## monoclinic Mo2SiO7 (P2, no. 3)
r²SCAN+rVV10 results
volume of the unit cell: 993.6 Å³
number of atoms in the cell: 80
volume per atom: 12.42 Å³

## monoclinic NiGeSb2 (P2_1/c, no. 14)
r2SCAN results
volume of the unit cell (Z = 8): 695.7 Å³
volume per atom: 21.74 Å³